{"formula": "Ti6Nb2CN", "sg": "Fm-3m", "xc": "r²SCAN", "cell volume V [Å³]": 590.0, "number of formula units Z": 4, "volume per atom [Å³]": 14.75}
{"formula": "TiRh2Sn", "sg": "Immm", "xc": "GGA-PBEsol", "cell volume V (Z = 2) [Å³]": 122.1, "volume per atom [Å³]": 15.26}
{"formula": "DyI3", "sg": "P63/mcm, no. 193", "xc": "rev-vdW-DF2", "cell volume V [Å³]": 344.5, "number of formula units Z": 2}
{"formula": "Cd2Zn3O5", "sg": "Imm2", "xc": "r²SCAN", "cell volume V [Å³]": 269.3, "number of formula units Z": 2}
{"formula": "TiNiPtAl", "sg": "F-43m, no. 216", "xc": "SOGGA11", "cell volume V (Z = 4) [Å³]": 231.9, "volume per atom [Å³]": 14.49}
{"formula": "Mn2Nb2Cr3Ru", "sg": "Pmmm, no. 47", "xc": "GGA-PBEsol", "remark": "doubtful", "cell volume V [Å³]": 106.2, "number of atoms in the cell": 8}
{"formula": "GaSn2TaO6", "sg": "R3", "xc": "HSE", "cell volume V (hexagonal axes, 30 atoms) [Å³]": 533.4, "volume per atom [Å³]": 17.78}
{"formula": "TaRu3", "sg": "I4/mmm, no. 139", "xc": "r²SCAN", "cell volume V [Å³]": 232.8, "number of atoms in the cell": 16}
{"formula": "Cu4SeO", "sg": "P-43m, no. 215", "xc": "vdW-DF3-opt1", "cell volume V (Z = 1) [Å³]": 102.3}
{"formula": "AlInTe3", "sg": "R3m, no. 160", "xc": "r2SCAN+D3(BJ)", "cell volume V (hexagonal axes, Z = 3) [Å³]": 473.4, "volume per atom [Å³]": 31.56}
{"formula": "ZrGeSi4N8", "sg": "Pm, no. 6", "xc": "GGA-PBE", "cell volume V [Å³]": 168.4, "number of formula units Z": 1}
{"formula": "Ag2InSbO5", "sg": "P4mm, no. 99", "xc": "PW91", "cell volume V (Z = 1) [Å³]": 138.5}
{"formula": "Ag4Cl3F", "sg": "Pmmn, no. 59", "xc": "r²SCAN", "cell volume V (Z = 2) [Å³]": 337.1}
{"formula": "WCl6", "sg": "R-3, no. 148", "xc": "SCAN", "cell volume V (hexagonal axes, 21 atoms) [Å³]": 558.4}
{"formula": "Ta5Pd2", "sg": "I4/mmm, no. 139", "xc": "GGA-PBEsol", "cell volume V (Z = 2) [Å³]": 234.6}
{"formula": "Zr2Ni12Si7", "sg": "P-3, no. 147", "xc": "r2SCAN+rVV10", "cell volume V (Z = 1) [Å³]": 254.7, "volume per atom [Å³]": 12.13}
{"formula": "BeMn3O6", "sg": "R3, no. 146", "xc": "GGA-PBEsol", "cell volume V (hexagonal axes, 30 atoms) [Å³]": 269.2}
{"formula": "C14H10O2N2Br2", "sg": "P-1, no. 2", "xc": "r2SCAN+rVV10", "cell volume V [Å³]": 325.2, "number of formula units Z": 1, "volume per atom [Å³]": 10.84}
{"formula": "MnAl2O4 spinel", "xc": "AM05", "cell volume V [Å³]": 551.6, "number of atoms in the cell": 56}
{"formula": "Ti3SiSe8", "sg": "C2/m, no. 12", "xc": "GFN1-xTB (tight binding)", "cell volume V (24 atoms) [Å³]": 454.8}
{"formula": "Y3Pd7Au2", "sg": "Cmmm", "xc": "r2SCAN+rVV10", "cell volume V [Å³]": 415.0, "number of atoms in the cell": 24, "volume per atom [Å³]": 17.29}
{"formula": "Ba2CeRuO6", "sg": "Fm-3m, no. 225", "xc": "GGA-PBEsol", "cell volume V [Å³]": 589.3, "number of formula units Z": 4}
{"formula": "Sc4Ir2InAl", "sg": "Pmmm, no. 47", "xc": "GGA-PBE", "cell volume V [Å³]": 153.3, "number of atoms in the cell": 8}
{"formula": "Mg4NiCu", "sg": "P6222, no. 180", "xc": "GGA-PBE", "cell volume V [Å³]": 317.2, "number of atoms in the cell": 18}
{"formula": "SrZnCl4", "sg": "I41/a, no. 88", "xc": "r2SCAN+rVV10", "cell volume V [Å³]": 597.1, "number of atoms in the cell": 24}
{"formula": "Hf2MoO7", "sg": "P21/c", "xc": "r2SCAN+rVV10", "cell volume V [Å³]": 963.2, "number of atoms in the cell": 80, "volume per atom [Å³]": 12.04}
{"formula": "Zr3ON", "sg": "R-3, no. 148", "xc": "r2SCAN+rVV10", "cell volume V (hexagonal axes, 30 atoms) [Å³]": 429.9, "volume per atom [Å³]": 14.33}
{"formula": "ZnCoTe2O6", "sg": "P21/c, no. 14", "xc": "GGA-PBEsol", "cell volume V (20 atoms) [Å³]": 233.8, "volume per atom [Å³]": 11.69}
{"formula": "ZrIr8", "sg": "I4/mmm, no. 139", "xc": "MS-PBEl", "cell volume V [Å³]": 262.3, "number of atoms in the cell": 18}
{"formula": "CaScCu2Ga2", "sg": "P-3m1, no. 164", "xc": "SevenNet-0 (machine-learned potential)", "cell volume V [Å³]": 113.2, "number of atoms in the cell": 6}
{"formula": "Fe2Mn", "sg": "Immm, no. 71", "xc": "r²SCAN", "remark": "not the ground state; doubtful", "cell volume V (Z = 2) [Å³]": 77.86}
{"formula": "GeSiO4", "sg": "Cmmm, no. 65", "xc": "LDA", "cell volume V [Å³]": 100.9, "number of formula units Z": 2, "volume per atom [Å³]": 8.405}